Simulation summary

hexagonal zinc telluride in P6₄22
functional: GGA-PBEsol
conventional cell volume: 150.7 Å³
number of atoms in the cell: 6
volume per atom: 25.11 Å³

NiAl4Ge in P4/mmm
functional: HSE
volume of the conventional unit cell (6 atoms): 100.0 Å³

triclinic CaGe₂O₅
functional: GGA-PBEsol
conventional cell volume (16 atoms): 182.2 Å³
volume per atom: 11.39 Å³

orthorhombic Cu₂BiSbS₂F₄ in Amm2
functional: PET-MAD-S 1.6 (machine-learned potential)
cell volume (Z = 2): 346.6 Å³

orthorhombic TlRaO₂Br in Cmcm
functional: r²SCAN+rVV10
cell volume V: 497.4 Å³
number of formula units Z: 4
volume per atom: 24.87 Å³

trigonal Si₈GeC₅Sn₂ in P3m1
functional: GFN1-xTB (tight binding)
unit-cell volume: 235.5 Å³
number of formula units Z: 1

tetragonal CdZn₃Se₄ in I-42m
functional: PET-MAD-S 1.6 (machine-learned potential)
volume of the conventional unit cell: 386.1 Å³
number of atoms in the cell: 16

triclinic calcium vanadate fluoride in P-1
functional: r²SCAN
volume of the conventional unit cell (42 atoms): 564.5 Å³